Calculated properties

We ran r2SCAN+rVV10 on monoclinic AlInSe2 in Cm and found that its energy above hull (E_hull) is 68 meV atom⁻¹, its E_coh is 3.72 eV atom⁻¹ and its volumetric mass density is 4.68 g/cm^3.
We ran r2SCAN on BiPtO3 in P21/m and found that its energy above hull (E_hull) is 54 meV atom⁻¹, its E_coh is 4.22 eV atom⁻¹, its volumetric mass density is 11.4 g/cm^3 and its formation energy with SOC is -0.840 eV atom⁻¹.
When tetragonal Fe2Sm2O3Se2 in I4/mmm is calculated with r2SCAN (remark: 4f levels left out), the energy above hull (E_hull) is 57 meV atom⁻¹, the volumetric mass density is 6.94 g/cm^3 and the total mag. moment w/o 4f contribution is 0.00 μB per formula unit.
We ran r2SCAN+U on orthorhombic TiLa3O6 in Cmc2_1 and found that its energy above hull (E_hull) is 75 meV atom⁻¹ and its volumetric mass density is 5.76 g/cm^3.
We ran r2SCAN+U on rhombohedral UIn2TlI6 in R3 and found that its energy above hull (E_hull) is 38 meV atom⁻¹ and its volumetric mass density is 4.93 g/cm^3.
We ran r2SCAN on orthorhombic Cu3Dy2CsS5 in Cmcm (remark: 4f levels left out) and found that its energy above hull (E_hull) is 0.0 meV atom⁻¹ and its volumetric mass density is 5.77 g/cm^3.
When EuGa2Se2S2 in Cccm is calculated with r2SCAN+rVV10, the energy above hull (E_hull) is 17 meV atom⁻¹, the E_coh is 4.13 eV atom⁻¹ and the volumetric mass density is 5.01 g/cm^3.
We ran r2SCAN+U on tetragonal Pd2CuF6 in P4_2/mnm and found that its energy above hull (E_hull) is 23 meV atom⁻¹ and its volumetric mass density is 5.53 g/cm^3.
When B2 potassium chloride in Pm-3m is calculated with r2SCAN+rVV10, the energy above hull (E_hull) is 30 meV atom⁻¹, the E_coh is 3.38 eV atom⁻¹ and the volumetric mass density is 2.38 g/cm^3. In experiments on KCl (Fm-3m), the cohesive energy is 154.6 kcal/mol. In experiments on KCl (sylvine, cubic, Fm-3m), the density is 1.99 g/cm³.
We ran r2SCAN on cubic Ga4As3P in P-43m and found that its energy above hull (E_hull) is 5 meV atom⁻¹, its E_coh is 3.39 eV atom⁻¹ and its volumetric mass density is 5.03 g/cm^3.
When monoclinic RuAuF6 in C2/m is calculated with r2SCAN+rVV10, the energy above hull (E_hull) is 57 meV atom⁻¹, the E_coh is 3.58 eV atom⁻¹, the volumetric mass density is 6.37 g/cm^3 and the formation energy with SOC is -1.587 eV atom⁻¹.
We ran r2SCAN on paracelsian (barium aluminosilicate) and found that its energy above hull (E_hull) is 0.0 meV atom⁻¹, its E_coh is 6.45 eV atom⁻¹ and its volumetric mass density is 3.33 g/cm^3. Measurements on BaAl2Si2O8 (P21/c) find a density of 3.32 g/cm³ (paracelsian).